Calculated properties

compound	symmetry	system	method	remark	result	lab value
Tl4As3Bi	P-43m	-	MACE-MPA-0 (machine-learned potential)	-	bulk modulus 31 GPa	-
IrCoFe6	P4/mmm	-	r²SCAN with spin–orbit coupling	-	orbital magnetic moment of cobalt with spins along c 0.071 μB; orbital magnetic moment of cobalt with spins along the a axis 0.071 μB	-
ScCu4ZnAl2	P4/mmm	-	DFT (r2SCAN)	-	V/N 14 Å³/atom	-
AlB2-type titanium diboride	-	-	RPBE	-	unit cell dimension a 3.049 Å; lattice parameter c 3.247 Å	a = 3.028, c = 3.228 Å
Ir5TaSc4	P4/mmm	-	DFT (r2SCAN)	-	interband part of Im ε(ω) at a photon energy of 0.5 eV 70; interband part of Im ε(ω) at a photon energy of 0.75 eV 43; interband part of Im ε(ω) at a photon energy of 1 eV 40; interband part of Im ε(ω) at a photon energy of 1.25 eV 30; interband part of Im ε(ω) at a photon energy of 1.5 eV 25; interband part of Im ε(ω) at a photon energy of 2 eV 13	-
wurtzstannite copper cadmium germanium sulfide	-	-	GW (G₀W₀@r²SCAN)	-	QP renormalization factor Z_VBM 0.70; quasiparticle weight at the conduction band minimum 0.77	-
Pt5S4	P21/c	-	DFT (r2SCAN)	metallic, and in good metals electrons carry most of the heat	bulk/shear modulus ratio 2.44; speed of longitudinal sound waves 4.58 km s⁻¹; shear sound velocity 2.36 km s⁻¹; average sound velocity 2.64 km s⁻¹; Debye characteristic temperature 307 K; minimal lattice thermal conductivity (k_min) 0.79 W/(m K)	-
U3K2Te4O18	P-1	-	DFT (r2SCAN)	-	EFG Vzz (K) -0.86 ×10²¹ V/m²; asymmetry parameter of the electric field gradient at K 0.80; K NQCC (absolute value) 1.25 MHz; highest-frequency K NQR line 0.690 MHz	-
ZrSnO3	Amm2	(010)-plane biaxial strain: +1%	DFT-PBEsol	-	V/N 15 Å³/atom	-
ZnPd6Ba2As	C2/m	-	DFT (r2SCAN)	-	interband part of Im ε(ω) at a photon energy of 0.5 eV 18; interband part of Im ε(ω) at a photon energy of 0.75 eV 19; interband part of Im ε(ω) at a photon energy of 1 eV 23; interband part of Im ε(ω) at a photon energy of 1.25 eV 26; interband part of Im ε(ω) at a photon energy of 1.5 eV 20; interband part of Im ε(ω) at a photon energy of 2 eV 19	-
MgSc2CSb	P4/mmm	-	DFT (r2SCAN)	-	Sc 3d PDOS at EF (states/eV/Sc atom) 0.73; C 2p PDOS at EF (states/eV/C atom) 0.091; Sb 5s PDOS at EF (states/eV/Sb atom) 0.011; Sb 5p PDOS at EF (states/eV/Sb atom) 0.055	-
Ge2SiN4	Fd-3m	+1% biaxial strain in the (111) plane	hybrid DFT (HSE06)	-	calculated lowest direct bandgap 2.901 eV	-
Sn2Hg3Ag4Se9	P1	-	r²SCAN+rVV10	-	E_f -0.2 eV per atom	-
CuHg6	R-3m	-	hybrid DFT (HSE06)	-	calculated band-gap energy 0.0 eV	-
K2MnSnBr6	R-3	-	hybrid DFT (HSE06)	-	calculated minimum direct band gap 3.32 eV; calculated band gap with SOC 3.19 eV	-
SnRh2La5	I4/mcm	-	DFT (r2SCAN)	-	V/N 29 Å³/atom	-
YCu2PuO2S2	P4mm	-	DFT (r2SCAN)	-	Pu-site μ_spin magnitude (incl. SOC) 4.15 μB; total spin mag. moment incl. SO coupling 4.86 μB per formula unit	-
Mn3K4F10	I4/mmm	-	r²SCAN+U shifted to the HSE06 gap	-	static refractive index n(0) 1.45; ε∞ 2.12; refractive index n (λ = 589 nm) 1.46; Δn(λ → ∞) 0.001; birefringence value (Δn) at λ = 589 nm 0.002; νd 76	-
NaCl-type barium monotelluride	-	-	r²SCAN+rVV10	-	unit cell dimension a 7.016 Å	a = 7 Å (cF8)
Y2PSe	R-3m	-	DFT (r2SCAN)	-	bulk modulus 86 GPa	-
C22H27Cl2NPb	C2	-	r²SCAN+rVV10	-	modulus of rigidity 5.7 GPa; Young's modulus E 14.9 GPa; Poisson's ratio ν 0.31; ρ_calc 1.83 g cm⁻³; K 12.8 GPa; universal elastic anisotropy index 0.74	-
WSrBa2O6	Fm-3m	-	DFT (r2SCAN)	-	elastic tensor component C11 244 GPa; elastic tensor component C12 51.8 GPa; elastic tensor component C44 26.5 GPa	-
Ag2TeO3 (silver(I) tellurite)	P21/c	V_O defect	DD-RSH-CAM	further charges may be stable; From another starting structure this defect rearranged the whole cell, so a lower form exists, its energies are upper limits, and its levels may be wrong	E(2+/+) - E_VBM 0.88 eV; E_CBM - E(2+/+) 3.18 eV; E(+/0) - E_VBM 1.48 eV; E_CBM - E(+/0) 2.58 eV	-
V2Co3Al	P4/mmm	-	AM05	-	density of electronic states g(E) within roughly 0.2 eV on either side of the Fermi level 0.914 states/eV per atom; DOS spin polarization near EF 50.83 %; largest local magnetic moment (spin contribution) 1.357 μB	-
C11H9CuIN3O	P-1	hole carriers	r²SCAN with spin–orbit coupling	The undoped crystal's own electrons and holes change the coefficient by 10 μV/K or more up to 10¹⁹ per cm³ at 900 K, and the second set's often at heavier doping and lower temperature too. Those values, of which some even have their sign reversed, hang on the gap, and on giving electrons and holes the same relaxation time. r2SCAN usually makes a gap too narrow. HSE06 gives these bands a gap of 2.62 eV; The holes are so heavy that they may hop rather than move in bands, which the calculation assumes	peak τ-scaled power factor σS²/τ at 300 K 0.053 ×10¹⁰ W/(m K² s); peak τ-scaled power factor σS²/τ at 600 K 0.033 ×10¹⁰ W/(m K² s); peak τ-scaled power factor σS²/τ at 900 K 0.042 ×10¹⁰ W/(m K² s)	-
NiCo2Ge	I4/mmm	-	DFT (r2SCAN)	-	Js 0.92 T; spin polarization ratio at the Fermi level -45 %	-
WAs	Cmcm	(001)-plane biaxial strain: -1.5%	DFT (r2SCAN)	-	V/N 16 Å³/atom	-
Sr3Pd3Ga8	C2/m	-	DFT (r2SCAN)	-	reflectance at 450 nm 57 %; reflectance at 550 nm 63 %; reflectance at 633 nm 64 %; reflectance at 650 nm 64 %	-
HfSiO4 (hafnium(IV) silicate)	I41/amd	La_Hf-F_O pair	hybrid DFT (HSE06)	the host may rearrange around F_O–La_Hf(-2); shallow levels aren't counted	most negative stable charge state -2 e	-
CdInPS	R3m	-	DFT (LDA)	-	V/N 25 Å³/atom	-
Zr3Ba4O10	I4/mmm	V_O defect, on the 4e position, fractional coordinates 0, 0, 0.07	r²SCAN with HSE06 band edges	further charges may be stable	ZPL (h⁺ capture at q = +1) 3.53 eV; Franck–Condon relaxation energy on hole trapping by the +1 charge state 1.03 eV; mean energy of the phonons coupled to hole capture by a centre of charge +1 54 meV; S (Huang–Rhys, lower bound) for h⁺ capture at q = +1 19.3; ΔEb (classical, nonradiative hole capture, q = +1) 1.50 eV; peak photon energy emitted if hole capture by the +1 charge state is radiative 2.49 eV	-
Ni2SnSb	P-6m2	+2.4% biaxial strain in the (0001) plane, other dimensions held	DFT (LDA)	-	density of electronic states g(E) within roughly 0.2 eV on either side of the Fermi level 0.541 states/eV per atom; mean Fermi velocity ⟨vF⟩ 6.167 10⁵ m/s	-